Simulation summary

rhombohedral Ba<sub>6</sub>Pd<sub>2</sub>PtAu intermetallic in R3 by r²SCAN -> bulk modulus 23 GPa
orthorhombic rubidium sodium nickel oxide (Rb<sub>2</sub>Na<sub>4</sub>Ni<sub>2</sub>O<sub>5</sub>) in Pnnm by r2SCAN+rVV10 -> bulk modulus 51 GPa
rhombohedral WTeSe in R3m by r2SCAN+rVV10 -> bulk modulus 46 GPa
tetragonal calcium zinc oxide (Ca<sub>4</sub>ZnO<sub>5</sub>) in I4 by r²SCAN -> bulk modulus 117 GPa
orthorhombic IrSbSe in Pca2<sub>1</sub> by r²SCAN -> bulk modulus 142 GPa
orthorhombic hafnium arsenide (HfAs<sub>2</sub>) in Pnma by r²SCAN -> bulk modulus 122 GPa
monoclinic Ti<sub>10</sub>BC<sub>5</sub>Si<sub>4</sub> in P2/m by PET-MAD-S 1.6 (machine-learned potential) -> bulk modulus 162 GPa
hexagonal titanium manganese silicide (Ti<sub>2</sub>Mn<sub>3</sub>Si) in P6<sub>3</sub>/mmc by r²SCAN -> bulk modulus 107 GPa
Fe2Pd4CuAg in P4/mmm, 1 + 1 superlattice by MACE-MPA-0 (machine-learned potential) -> bulk modulus 143 GPa
rhombohedral MgAsSe<sub>3</sub> in R-3 by r2SCAN+rVV10 -> bulk modulus 28 GPa
hexagonal titanium platinum germanide (TiPtGe) in P6<sub>3</sub>mc by GGA-PBEsol -> bulk modulus 156 GPa
Ca3La4 in I4/mmm by r²SCAN -> bulk modulus 20 GPa
famatinite-type Ga<sub>3</sub>AlAs<sub>4</sub> by r²SCAN -> bulk modulus 73 GPa
tetragonal strontium selenide (SrSe<sub>2</sub>) in I4/mcm by r2SCAN+rVV10 -> bulk modulus 47 GPa
cubic beryllium carbide (Be<sub>2</sub>C) in Fm-3m by r2SCAN+rVV10 -> bulk modulus 208 GPa
Ca4Bi2O in I4/mmm by r2SCAN+rVV10 -> bulk modulus 51 GPa
K2SmP2S7 in C2 by r2SCAN+rVV10 -> bulk modulus 19 GPa
monoclinic Sc<sub>6</sub>GeS<sub>3</sub> in C2/m by r²SCAN -> bulk modulus 77 GPa
Ca7Si16O39 in P-3 by r²SCAN -> bulk modulus 39 GPa
trigonal aluminum tin oxide (AlSnO<sub>3</sub>) in P-31m by r²SCAN -> bulk modulus 117 GPa
monoclinic titanium molybdenum zirconium nitride (Ti<sub>2</sub>MoZr<sub>6</sub>N<sub>3</sub>) in C2/m by PET-OMat-S (machine-learned potential) -> bulk modulus 133 GPa
monoclinic C<sub>20</sub>H<sub>28</sub>MgNa<sub>2</sub>O<sub>26</sub> in C2/m by r2SCAN+rVV10 -> bulk modulus 23 GPa
monoclinic barium hafnium selenide (Ba<sub>2</sub>HfSe<sub>4</sub>) in P2<sub>1</sub>/m by r2SCAN+rVV10 -> bulk modulus 30 GPa
MnCu4In in P63mc by r²SCAN -> bulk modulus 127 GPa
trigonal magnesium titanium sulfide (MgTi<sub>8</sub>S<sub>16</sub>) in P-3m1 by r2SCAN+rVV10 -> bulk modulus 49 GPa
CoPd2Pt4 in R3m by MACE-MPA-0 (machine-learned potential) -> bulk modulus 219 GPa
rhombohedral titanium osmium phosphide (Ti<sub>2</sub>Os<sub>3</sub>P<sub>2</sub>) in R3m by PET-OMat-S (machine-learned potential) -> bulk modulus 213 GPa
BiO(NO3) in Aem2 by r2SCAN+rVV10 -> bulk modulus 41 GPa
ScPd7Te2 in I4/mmm by r²SCAN -> bulk modulus 129 GPa
tetragonal RuPt<sub>3</sub> intermetallic in P4/mmm by r²SCAN -> bulk modulus 286 GPa
rhombohedral MgCd<sub>3</sub>SeTe<sub>3</sub> in R3m by r²SCAN -> bulk modulus 42 GPa
orthorhombic sodium iron oxide (NaFeO<sub>3</sub>) in Cmcm by r²SCAN -> bulk modulus 122 GPa